Compound & Symmetry & Theory & Result \\
\hline
Nb$_3$Rh & Fm$\bar{3}$m & r²SCAN & ħω_p 4.29 eV; v$_F$,rms 4.51 ×10⁵ m/s; electrical resistivity times electron MFP 13.1 ×10⁻¹⁶ Ω m² \\
Ca$_3$ZnAl$_4$O$_{10}$ & Pca2$_1$ & r²SCAN & average electron effective mass 0.46 m_0 \\